Within r2SCAN+D3(BJ), orthorhombic Zr3GeO (space group Cmcm, no. 63) is found to have a mean atomic volume of 16.6 Å3/atom. Within r2SCAN+rVV10, the (0001) surface of Na2(NH3)2B12H12 (space group P-3m1) (ending in 3 H over N and 3 H, from the bulk band edges) is found to have a VBM depth below vacuum of 5.63 eV. Within MACE-MPA-0 (machine-learned potential), tetragonal Ni4Cu3 (space group I4/mmm, no. 139) is found to have a mean atomic volume of 11.4 Å3/atom. Within r²SCAN, VNi3Zn2 (space group P4/mmm) is found to have a bare Drude plasma energy of 5.09 eV, a lowest volume plasmon energy E_p of 13.36 eV, a localized surface plasmon resonance quality factor −ε_1/ε_2 at 633 nm of 0.23, a solar-weighted absorptance of an optically thick sample of 36 %, a visible transmittance T_vis at a film thickness of 10 nm of 22 % and a hyperbolic bandwidth of 0.00 eV. monoclinic Zr2Ni3Al9 (space group C2/c, no. 15) was studied in r²SCAN, where its heat of formation equals -0.56 eV/atom. Si0.67La0.33O1.835 glass was studied in r2SCAN+rVV10 (remark: a learned potential made the glass), where its ε_∞ equals 2.92 and its zero-frequency dielectric constant equals 10.4. Within BEEF-vdW, tetragonal BaY3 (space group P4/mmm, no. 123) is found to have a near-Fermi-level density of states (DOS, window half-width ≈ 0.2 eV) of 1.815 states/eV per atom and an average Fermi velocity of 2.374 10⁵ m/s. tetragonal Hf4IrBi2 (space group I4/mcm, no. 140) was studied in r²SCAN, where its heat of formation equals -0.51 eV/atom. A Vac_Ga center in triclinic ordered In0.25Ga1.75O3 (space group P-1, no. 2) (Wyckoff 2i, x = 0.16, y = 0.67, z = 0.05, growth conditions giving the defect its lowest formation energy) was studied in r2SCAN with HSE06 band edges, where its formation energy with the Fermi level at midgap equals 5.51 eV. Hf3SiO (space group Cmcm) was studied in r²SCAN, where its mean atomic volume equals 15.8 Å3/atom. RbGd2AgS4 (space group Cmcm) was studied in r2SCAN+rVV10, where its Néel temperature equals 6.7 K, its mean-field transition temperature T_MF equals 12 K, its Curie–Weiss θ equals -17 K, its magnon bandwidth equals 1.0 meV, its maximum spin-wave velocity equals 0.50 km s⁻¹ and its minimum spin-wave velocity equals 0.17 km s⁻¹. monoclinic Fe3Co (space group P2/m, no. 10) was studied in r²SCAN, where its reflectivity at 450 nm equals 53 %, its reflectivity at 550 nm equals 54 %, its reflectivity at 633 nm equals 56 % and its reflectivity at 650 nm equals 56 %.